| crystal | space group | system | functional | vacuum work function [eV] |
|---|---|---|---|---|
| (111) Fe₂NiCu surface | P4/mmm | - | r2SCAN meta-GGA | 4.87 |
| (101̄0) Pr₃Lu₃CrSbTe surface | P6̄2m | - | r2SCAN meta-GGA | 3.01 |
| (114) Cu₂NiAl surface | I4/mmm | spin-unpolarized | DFT (PBEsol) | 4.69 |
| (201̄) Ge₃Se₄ surface | C2/m | - | r2SCAN+rVV10 | 5.06 |
| SrNiRuO6 | C2 | (021) surface, ending in 2 O over Ru | r2SCAN+U | 5.57 |
| NiFe(PO4)2 | R3 | (10-11) surface, ending in O (out of PO2) over Ni, O and PO | r2SCAN meta-GGA | 7.30 |
| (001) ThCr2Si2-type HoIr₂Si₂ surface | - | a half layer of Ho termination above Si | r2SCAN meta-GGA | 2.94 |
| Gd2Tl | P63/mmc | (0001) surface, ending in half a plane of Gd over GdTl | r2SCAN meta-GGA | 2.85 |
| (110) NiCu₃ surface | Pm3̄m | a half layer of NiCu termination above 2 Cu | r2SCAN meta-GGA | 4.47 |
| (151) La₃Sn₇ surface | Cmmm | LaSn termination above 2 Sn, LaSn and 2 Sn | r2SCAN meta-GGA | 3.49 |
| (001) MnFeB₃ surface | Cmcm | film thickness 7.4 Å | r2SCAN+rVV10 | 5.26 |
| (001) Ca₂Ni₄ZnP₃ surface | P4̄m2 | a half layer of Ni termination above Ca | r2SCAN meta-GGA | 3.50 |